First-principles data

When NiAl2 [I4/mmm, no. 139] is calculated with r2SCAN meta-GGA, the Im ε_inter at ħω = 3 eV is 13 and the Im ε_inter at ħω = 5 eV is 8.1.

We ran r2SCAN meta-GGA on ZrTaRu2 [P4/mmm, no. 123] and found that its Im ε_inter at ħω = 0.5 eV is 57, its Im ε_inter at ħω = 0.75 eV is 33, its Im ε_inter at ħω = 1 eV is 22, its Im ε_inter at ħω = 1.25 eV is 18, its Im ε_inter at ħω = 1.5 eV is 17 and its Im ε_inter at ħω = 2 eV is 19.

When IrPd4Al5 [P4/mmm, no. 123] is calculated with r2SCAN meta-GGA, the Im ε_inter at ħω = 0.5 eV is 76, the Im ε_inter at ħω = 0.75 eV is 24, the Im ε_inter at ħω = 1 eV is 11, the Im ε_inter at ħω = 1.25 eV is 11, the Im ε_inter at ħω = 1.5 eV is 6.0 and the Im ε_inter at ħω = 2 eV is 4.7.

We ran r2SCAN meta-GGA on NiPdCuGa [I-4m2, no. 119] and found that its Im ε_inter at ħω = 0.5 eV is 13, its Im ε_inter at ħω = 0.75 eV is 14, its Im ε_inter at ħω = 1 eV is 21, its Im ε_inter at ħω = 1.25 eV is 21, its Im ε_inter at ħω = 1.5 eV is 19 and its Im ε_inter at ħω = 2 eV is 14.

When CaRh3SnSi [P-6m2] is calculated with r2SCAN meta-GGA, the Im ε_inter at ħω = 0.5 eV is 79, the Im ε_inter at ħω = 0.75 eV is 24, the Im ε_inter at ħω = 1 eV is 26, the Im ε_inter at ħω = 1.25 eV is 25, the Im ε_inter at ħω = 1.5 eV is 22 and the Im ε_inter at ħω = 2 eV is 18.

We ran r2SCAN meta-GGA on Y6Pd5Cu [Cmmm] and found that its Im ε_inter at ħω = 3 eV is 5.4 and its Im ε_inter at ħω = 5 eV is 10.

When Pd6AgAl [P4/mmm, no. 123] is calculated with r2SCAN meta-GGA, the Im ε_inter at ħω = 0.5 eV is 73, the Im ε_inter at ħω = 0.75 eV is 39, the Im ε_inter at ħω = 1 eV is 28, the Im ε_inter at ħω = 1.25 eV is 23, the Im ε_inter at ħω = 1.5 eV is 21 and the Im ε_inter at ħω = 2 eV is 17.

We ran r2SCAN meta-GGA on Ca2Pt4AuGa3 [P-4m2, no. 115] and found that its Im ε_inter at ħω = 3 eV is 9.5 and its Im ε_inter at ħω = 5 eV is 5.6.

When Hf4Zn2In5 [P2/m, no. 10] is calculated with r2SCAN meta-GGA, the Im ε_inter at ħω = 3 eV is 18 and the Im ε_inter at ħω = 5 eV is 10.

When ScMg3Pd12 [P4/mmm] is calculated with r2SCAN meta-GGA, the Im ε_inter at ħω = 0.5 eV is 69, the Im ε_inter at ħω = 0.75 eV is 39, the Im ε_inter at ħω = 1 eV is 23, the Im ε_inter at ħω = 1.25 eV is 17, the Im ε_inter at ħω = 1.5 eV is 17 and the Im ε_inter at ħω = 2 eV is 19.

We ran r2SCAN meta-GGA on YPbH [P-6m2, no. 187] and found that its Im ε_inter at ħω = 0.5 eV is 0.00, its Im ε_inter at ħω = 0.75 eV is 0.00, its Im ε_inter at ħω = 1 eV is 0.37, its Im ε_inter at ħω = 1.25 eV is 4.2, its Im ε_inter at ħω = 1.5 eV is 13 and its Im ε_inter at ħω = 2 eV is 16.

We ran r2SCAN meta-GGA on VIrSi [P-6m2] and found that its Im ε_inter at ħω = 0.5 eV is 23, its Im ε_inter at ħω = 0.75 eV is 28, its Im ε_inter at ħω = 1 eV is 35, its Im ε_inter at ħω = 1.25 eV is 20, its Im ε_inter at ħω = 1.5 eV is 26 and its Im ε_inter at ħω = 2 eV is 21.